Calculated properties

C5H8AgBrN2 (C2/c)
functional: r2SCAN+rVV10
principal EFG component Vzz at the Ag site: -8.33 ×10²¹ V/m²
EFG asymmetry (Ag): 0.29
principal EFG component Vzz at the Br site: -16.3 ×10²¹ V/m²
EFG asymmetry (Br): 0.96
magnitude of CQ(Br): 121 MHz
highest pure quadrupole resonance frequency of bromine: 69.3 MHz

Fr4NpF10 (I4/m)
functional: r2SCAN+U
average atomic basin volume of francium from Bader analysis: 41.6 Å3
average atomic basin volume of neptunium from Bader analysis: 13.3 Å3
average atomic basin volume of fluorine from Bader analysis: 16.4 Å3

Sr7Ru4O19 (C2/m)
functional: r2SCAN
fractional change in magnetic moment per fractional change in volume: 0.30
modulus of hydrostatic compression: 108 GPa

YCo2Sn2 (P21/m)
functional: r2SCAN
minimum Co–Co interatomic distance: 2.37 Å
Co–Sn nearest-neighbor distance: 2.48 Å
Y–Co nearest-neighbor distance: 2.85 Å

ScTi4P5 (P63/mmc)
functional: r2SCAN+rVV10
volume: 16.1 A^3/atom

Cs2TlSbF6 (R3)
functional: r2SCAN
E above hull: 55 meV atom⁻¹
cohesive energy: 3.72 eV per atom
ρ: 5.24 g cm⁻³
formation enthalpy with spin-orbit coupling: -2.570 eV per atom

BaSm2PtO5 (P4/mbm), Zr on Sm's site
functional: r2SCAN with HSE06 band edges
PL FWHM (300 K, hole capture, initial charge 0): 0.71 eV

LaCuO3 (Pm-3m)
functional: HSE06
magnetic moment: 0.00 μ_B/atom

SiGe(100) covered by Ta5Si3
functional: r2SCAN
interface energy per unit area: 1.47 J/m^2

AcCuF6 (R-3m), (11-20)-oriented surface, t_film = 3.6 Å
functional: PBEsol
magnetic moment: 0.25 μ_B/atom

Mg4BiSbN (Cmcm)
functional: r2SCAN
volume-normalized absorption cross section of a small nanosphere in water (400–700 nm): 7.4 μm²/μm³
volume-normalized absorption cross section of a small nanosphere in water (700–1350 nm): 15 μm²/μm³

CrFe3 (Pm-3m)
functional: PBEsol
remark: doubtful
magnetic moment: 0.49 μ_B/atom

LaLuS2 (P4/mmm)
functional: HSE06
minimum optical phonon frequency ω_min at the Γ point (imaginary modes negative): 77.81 cm^-1

La3SnO3 (C2/m)
functional: HSE06
highest Sn on-site moment magnitude within atom-centered spheres: 0.12 Bohr magnetons

RbNaS (P4/nmm), sulfur-site vacancy
functional: r2SCAN+rVV10 with HSE06 band edges
remark: further charges may be stable
zero-phonon line for electron capture in charge state +2: 2.30 eV
relaxation energy E_rel (electron capture, initial charge +2): 0.57 eV
average phonon energy ⟨ħω⟩ for electron trapping at a defect of charge +2: 22 meV
lower bound on the Huang–Rhys factor S for electron capture in charge state +2: 25.9
classical NMP barrier (e⁻ capture, initial charge state +2): 1.31 eV
Eem (radiative e⁻ capture, initial charge +2): 1.73 eV

potassium tetrathiomolybdate (Pnma)
functional: r2SCAN+rVV10
one-dimensional rms displacement of K atoms at 298 K: 0.175 Å
one-dimensional rms displacement of Mo atoms at 298 K: 0.123 Å
one-dimensional rms displacement of S atoms at 298 K: 0.173 Å